1. α-MnAs in P63/mmc, transition: Curie: PBE force theorem, mean field Curie temperature T_C in the mean-field approximation (force theorem) 675 K
2. tetragonal Mn2Co5Sb (manganese cobalt antimonide) in No. 141, transition: Curie: PBE force theorem, mean field Curie temperature T_C in the mean-field approximation (force theorem) 1401 K
3. cubic Co8H (cobalt hydride) in No. 225, transition: Curie: PBE force theorem, mean field Curie temperature T_C in the mean-field approximation (force theorem) 1495 K
4. tetragonal Sr2CrOsO6 (strontium chromium osmium oxide) in No. 87, transition: Curie: PBE force theorem, mean field Curie temperature T_C in the mean-field approximation (force theorem) 896 K
5. MnCoP in Pnma, transition: Curie: PBE force theorem, mean field Curie temperature T_C in the mean-field approximation (force theorem) 1077 K